Ba3Cr2MoO9 (P63/mmc) / r2SCAN+U, Reuss's bound at 300 K / bulk modulus at room temperature (Reuss average, r2SCAN+U): 132.2 GPa
RuPd₃Pt₁₂ (P4/mmm) / r2SCAN / formation energy: -0.02 eV/atom
MgIn₂GeN₄ (I4̄2m) / r2SCAN / static dielectric constant ε0: 10.7
Ba4Bi2O (P21/m) / r2SCAN+rVV10 / B/G ratio: 1.58 / longitudinal speed of sound: 2.64 km s⁻¹ / transverse speed of sound: 1.55 km s⁻¹ / mean sound velocity vm: 1.71 km s⁻¹ / Debye temperature TD: 151 K / κL,min: 0.28 W m⁻¹ K⁻¹
KCuHgF6 (P312) / r2SCAN / minimum Cu–F interatomic distance: 1.89 angstrom / minimum Hg–F interatomic distance: 2.30 angstrom / minimum K–F interatomic distance: 2.67 angstrom
ZrS3 (P21/m), at 600 K / r2SCAN+rVV10 / median free path ℓ of the phonons that carry heat: 29 nm / median vg of heat-carrying phonons: 2.9 km s⁻¹ / median phonon lifetime (heat-carrying modes): 8.8 ps
hexagonal perovskite BaNiO₃, Be_Ni center, 1 out of 6 / EV93 / M_tot per cell: 1.998 μB / maximum local spin moment: 0.453 μB
Sc₂I₂Cl (C2/m) / HSE06 / theoretical band gap: 1.03 eV